At the r2SCAN level, TiVGaC [P-3m1] shows a hull distance of 9 meV/atom, a cohesive energy per atom of 5.66 eV/atom, a DOS at the Fermi level of 0.34 per eV per atom, a bare Sommerfeld coefficient of 3.20 mJ/(mol K²) and a crystal density of 5.92 g cm⁻³.

According to r2SCAN, triclinic NaZnHP2O7 [P-1] has a S_vib at 50 K of 13 J/(mol K), a S_vib at 100 K of 53 J/(mol K), a S_vib at 200 K of 132 J/(mol K), a S_vib at 298 K of 199 J/(mol K), a S_vib at 600 K of 352 J/(mol K) and a S_vib at 1000 K of 486 J/(mol K).